* intermetallic MoCoZn (I4mm, #107): r2SCAN V$_{zz}$(Mo) 4.48 ×10²¹ V/m², asymmetry parameter of the electric field gradient at Mo 0.02, magnitude of the Mo quadrupole coupling constant 2.38 MHz, highest nuclear quadrupole resonance frequency of molybdenum 0.714 MHz, V$_{zz}$(Co) 1.30 ×10²¹ V/m², asymmetry parameter of the electric field gradient at Co 0.43
* intermetallic Sc$_2$Ga$_2$Al (Fdd2, #43): r2SCAN V$_{zz}$(Sc) -0.85 ×10²¹ V/m², asymmetry parameter of the electric field gradient at Sc 0.72, magnitude of the Sc quadrupole coupling constant 4.51 MHz, highest nuclear quadrupole resonance frequency of scandium 0.913 MHz, V$_{zz}$(Ga) 5.68 ×10²¹ V/m², asymmetry parameter of the electric field gradient at Ga 0.89
* Nd$_5$Ge$_3$C (P6$_3$/mcm, #193): r2SCAN V$_{zz}$(Ge) 10.1 ×10²¹ V/m², asymmetry parameter of the electric field gradient at Ge 0.14, magnitude of the Ge quadrupole coupling constant 47.8 MHz, highest nuclear quadrupole resonance frequency of germanium 7.95 MHz, V$_{zz}$(C) -1.25 ×10²¹ V/m², asymmetry parameter of the electric field gradient at C 0.00
* intermetallic LiSr$_6$Tl (I4/mmm, #139): r2SCAN V$_{zz}$(Tl) 7.95 ×10²¹ V/m², asymmetry parameter of the electric field gradient at Tl 0.00
* ScHfInGa (P4mm): r2SCAN V$_{zz}$(Ga) -9.81 ×10²¹ V/m², asymmetry parameter of the electric field gradient at Ga 0.00, magnitude of the Ga quadrupole coupling constant 40.6 MHz, highest nuclear quadrupole resonance frequency of gallium 20.3 MHz
* rubidium thallium chromium bromide (Rb$_2$TlCrBr$_6$) (P2$_1$/c, #14): r2SCAN+U+rVV10 V$_{zz}$(Cr) 0.35 ×10²¹ V/m², asymmetry parameter of the electric field gradient at Cr 0.65, magnitude of the Cr quadrupole coupling constant 1.26 MHz, highest nuclear quadrupole resonance frequency of chromium 0.671 MHz
* AgSb$_2$Se$_4$ (C2/m, #12): r2SCAN+rVV10 V$_{zz}$(Ag) 4.18 ×10²¹ V/m², asymmetry parameter of the electric field gradient at Ag 0.30, V$_{zz}$(Sb) 3.55 ×10²¹ V/m², asymmetry parameter of the electric field gradient at Sb 0.15, magnitude of the Sb quadrupole coupling constant 46.6 MHz, highest nuclear quadrupole resonance frequency of antimony 13.9 MHz
* Bi$_2$P$_4$O$_{13}$ (C2/c, #15): r2SCAN V$_{zz}$(Bi) -22.5 ×10²¹ V/m², asymmetry parameter of the electric field gradient at Bi 0.41, magnitude of the Bi quadrupole coupling constant 229 MHz, highest nuclear quadrupole resonance frequency of bismuth 37.7 MHz
* Ca$_6$N$_3$ICl$_2$ (P$\bar{3}$m1, #164): r2SCAN V$_{zz}$(I) 27.9 ×10²¹ V/m², asymmetry parameter of the electric field gradient at I 0.00, magnitude of the I quadrupole coupling constant 464 MHz, highest nuclear quadrupole resonance frequency of iodine 139 MHz, V$_{zz}$(Cl) 2.11 ×10²¹ V/m², asymmetry parameter of the electric field gradient at Cl 0.00
* AcAl2 (P6/mmm): r2SCAN V$_{zz}$(Ac) 5.35 ×10²¹ V/m², asymmetry parameter of the electric field gradient at Ac 0.00, V$_{zz}$(Al) 0.64 ×10²¹ V/m², asymmetry parameter of the electric field gradient at Al 0.00, magnitude of the Al quadrupole coupling constant 2.28 MHz, highest nuclear quadrupole resonance frequency of aluminum 0.684 MHz
* potassium gold hydride (K$_2$AuH) (Cmcm, #63): r2SCAN+rVV10 V$_{zz}$(H) 0.091 ×10²¹ V/m², asymmetry parameter of the electric field gradient at H 0.07, magnitude of the H quadrupole coupling constant 0.0063 MHz, highest nuclear quadrupole resonance frequency of hydrogen 0.0048 MHz
* Ni9RuAl2 (P4/mmm): r2SCAN V$_{zz}$(Ru) 1.25 ×10²¹ V/m², asymmetry parameter of the electric field gradient at Ru 0.00, magnitude of the Ru quadrupole coupling constant 13.9 MHz, highest nuclear quadrupole resonance frequency of ruthenium 4.18 MHz, V$_{zz}$(Al) 0.01 ×10²¹ V/m²
* BeK$_2$Si$_4$O$_{10}$ (P2$_1$/c, #14): r2SCAN V$_{zz}$(Be) 0.115 ×10²¹ V/m², asymmetry parameter of the electric field gradient at Be 0.51, magnitude of the Be quadrupole coupling constant 0.147 MHz, highest nuclear quadrupole resonance frequency of beryllium 0.076 MHz
* Lu6Zn23 (Fm-3m): r2SCAN V$_{zz}$(Lu) 16.0 ×10²¹ V/m², asymmetry parameter of the electric field gradient at Lu 0.00, magnitude of the Lu quadrupole coupling constant 1353 MHz, highest nuclear quadrupole resonance frequency of lutetium 290 MHz
* MgLa$_2$N$_2$I$_2$ (I4/mmm, #139): r2SCAN+rVV10 V$_{zz}$(I) 2.92 ×10²¹ V/m², asymmetry parameter of the electric field gradient at I 0.00, magnitude of the I quadrupole coupling constant 48.5 MHz, highest nuclear quadrupole resonance frequency of iodine 14.6 MHz
* Ca3Ni2Zn7 (R-3m): r2SCAN V$_{zz}$(Ni) 1.11 ×10²¹ V/m², asymmetry parameter of the electric field gradient at Ni 0.00, magnitude of the Ni quadrupole coupling constant 4.35 MHz, highest nuclear quadrupole resonance frequency of nickel 2.17 MHz
* C19H14NP (P-1): r2SCAN+rVV10 V$_{zz}$(P) -12.5 ×10²¹ V/m², asymmetry parameter of the electric field gradient at P 0.11, V$_{zz}$(N) -8.13 ×10²¹ V/m², asymmetry parameter of the electric field gradient at N 0.11, magnitude of the N quadrupole coupling constant 4.02 MHz, highest nuclear quadrupole resonance frequency of nitrogen 3.13 MHz
* yttrium nickel zinc arsenide (Y$_2$Ni$_4$ZnAs$_3$) (P$\bar{4}$m2, #115): r2SCAN V$_{zz}$(Y) -3.50 ×10²¹ V/m², asymmetry parameter of the electric field gradient at Y 0.34, V$_{zz}$(Zn) -4.43 ×10²¹ V/m², asymmetry parameter of the electric field gradient at Zn 0.00, magnitude of the Zn quadrupole coupling constant 13.1 MHz, highest nuclear quadrupole resonance frequency of zinc 3.92 MHz
* Ta4MoS8 (P63/mmc): r2SCAN V$_{zz}$(Mo) -2.37 ×10²¹ V/m², asymmetry parameter of the electric field gradient at Mo 0.13, magnitude of the Mo quadrupole coupling constant 1.26 MHz, highest nuclear quadrupole resonance frequency of molybdenum 0.376 MHz
* Ta2NbB4 (Immm): r2SCAN V$_{zz}$(Ta) 4.14 ×10²¹ V/m², asymmetry parameter of the electric field gradient at Ta 0.68, magnitude of the Ta quadrupole coupling constant 317 MHz, highest nuclear quadrupole resonance frequency of tantalum 64.7 MHz, V$_{zz}$(Nb) 4.82 ×10²¹ V/m², asymmetry parameter of the electric field gradient at Nb 0.82
* intermetallic CaPd$_2$In$_2$ (P4/nmm, #129): r2SCAN V$_{zz}$(Ca) 0.11 ×10²¹ V/m², asymmetry parameter of the electric field gradient at Ca 0.00, magnitude of the Ca quadrupole coupling constant 0.106 MHz, highest nuclear quadrupole resonance frequency of calcium 0.023 MHz
* intermetallic Ti$_3$Sn (Pm$\bar{3}$n, #223): r2SCAN V$_{zz}$(Ti) -0.67 ×10²¹ V/m², asymmetry parameter of the electric field gradient at Ti 0.00, magnitude of the Ti quadrupole coupling constant 3.99 MHz, highest nuclear quadrupole resonance frequency of titanium 0.854 MHz, V$_{zz}$(Sn) 0.00 ×10²¹ V/m²
* intermetallic LaCu$_2$Ga$_5$ (Immm, #71): r2SCAN V$_{zz}$(La) -4.27 ×10²¹ V/m², asymmetry parameter of the electric field gradient at La 0.97, magnitude of the La quadrupole coupling constant 21.3 MHz, highest nuclear quadrupole resonance frequency of lanthanum 4.09 MHz, V$_{zz}$(Cu) 0.99 ×10²¹ V/m², asymmetry parameter of the electric field gradient at Cu 0.24
* rhombohedral Rb2KVI6 (R-3): r2SCAN+U+rVV10 V$_{zz}$(I) 30.6 ×10²¹ V/m², asymmetry parameter of the electric field gradient at I 0.26, magnitude of the I quadrupole coupling constant 509 MHz, highest nuclear quadrupole resonance frequency of iodine 151 MHz
* Zr3NbAl12 (P4mm): r2SCAN V$_{zz}$(Nb) -5.24 ×10²¹ V/m², asymmetry parameter of the electric field gradient at Nb 0.00, magnitude of the Nb quadrupole coupling constant 40.5 MHz, highest nuclear quadrupole resonance frequency of niobium 6.75 MHz
* intermetallic HfAgIn (Pmmn, #59): r2SCAN V$_{zz}$(Hf) -19.4 ×10²¹ V/m², asymmetry parameter of the electric field gradient at Hf 0.25, magnitude of the Hf quadrupole coupling constant 1577 MHz, highest nuclear quadrupole resonance frequency of hafnium 336 MHz, V$_{zz}$(Ag) 2.24 ×10²¹ V/m², asymmetry parameter of the electric field gradient at Ag 0.18
* barium uranium hafnium sulfide (BaUHfS$_6$) (P$\bar{3}$1c, #163): r2SCAN+rVV10 V$_{zz}$(Hf) -9.26 ×10²¹ V/m², asymmetry parameter of the electric field gradient at Hf 0.00, magnitude of the Hf quadrupole coupling constant 755 MHz, highest nuclear quadrupole resonance frequency of hafnium 162 MHz, V$_{zz}$(S) 1.53 ×10²¹ V/m², asymmetry parameter of the electric field gradient at S 0.56
* TlInSiS4 (Pnma): r2SCAN+rVV10 V$_{zz}$(In) 6.74 ×10²¹ V/m², asymmetry parameter of the electric field gradient at In 0.32, magnitude of the In quadrupole coupling constant 126 MHz, highest nuclear quadrupole resonance frequency of indium 20.8 MHz
* BaNbF7 (Pa-3): r2SCAN V$_{zz}$(Nb) -5.52 ×10²¹ V/m², asymmetry parameter of the electric field gradient at Nb 0.00, magnitude of the Nb quadrupole coupling constant 42.7 MHz, highest nuclear quadrupole resonance frequency of niobium 7.12 MHz
* yttrium scandium hafnium nitride (YSc$_2$HfN$_4$) (P2/m, #10): r2SCAN V$_{zz}$(Y) -2.03 ×10²¹ V/m², asymmetry parameter of the electric field gradient at Y 0.14, V$_{zz}$(Hf) -4.80 ×10²¹ V/m², asymmetry parameter of the electric field gradient at Hf 0.36, magnitude of the Hf quadrupole coupling constant 391 MHz, highest nuclear quadrupole resonance frequency of hafnium 82.7 MHz
* rubidium indium gallium fluoride (Rb$_2$InGaF$_6$) (R$\bar{3}$, #148): r2SCAN V$_{zz}$(Rb) 0.99 ×10²¹ V/m², asymmetry parameter of the electric field gradient at Rb 0.00, magnitude of the Rb quadrupole coupling constant 3.18 MHz, highest nuclear quadrupole resonance frequency of rubidium 1.59 MHz, V$_{zz}$(In) 1.18 ×10²¹ V/m², asymmetry parameter of the electric field gradient at In 0.00
* cobalt vanadium telluride (CoV$_2$Te$_6$) (C2/m, #12): r2SCAN+rVV10 V$_{zz}$(Co) -1.75 ×10²¹ V/m², asymmetry parameter of the electric field gradient at Co 0.47, magnitude of the Co quadrupole coupling constant 17.8 MHz, highest nuclear quadrupole resonance frequency of cobalt 3.72 MHz, V$_{zz}$(V) 3.78 ×10²¹ V/m², asymmetry parameter of the electric field gradient at V 0.33